First-principles data

Ba2Si3O8 [No. 14], 600 K by r2SCAN meta-GGA => lattice contribution to the thermal conductivity 1.2 W/m·K, kL (no isotope scattering) 1.2 W/m·K, phonon thermal conductivity κph in grains of size 100 nm 1.1 W/m·K, phonon thermal diffusivity 0.50 mm²/s, volumetric specific heat at constant volume 2.30 MJ/(m³ K), anharmonic phonon linewidth as a percentage of phonon frequency (weighted by heat capacity) 6.3
CoPtFe6 [P-6m2] by EAM (force field) (remark: not the ground state) => lowest q = 0 optical phonon frequency ν_opt (minus sign if imaginary) 83.66 cm⁻¹